We ran DFT (r2SCAN) on Au7GaAl2 (C2/c, monoclinic) and found that its ΔE_hull is 55 meV per atom, its atomisation energy per atom is 3.59 eV per atom, its total density of states (TDOS) at EF is 0.26 per eV per atom, its bare Sommerfeld coefficient is 6.2 mJ/(mol K²), its volumetric mass density is 14.3 g/cc and its energy of formation including the spin-orbit interaction is -0.204 eV per atom.

When Ba2Pd2In3 (C2/m, monoclinic) is calculated with DFT (r2SCAN), the ΔE_hull is 34 meV per atom, the atomisation energy per atom is 3.43 eV per atom, the total density of states (TDOS) at EF is 0.53 per eV per atom, the bare Sommerfeld coefficient is 8.82 mJ/(mol K²) and the volumetric mass density is 7.16 g/cc.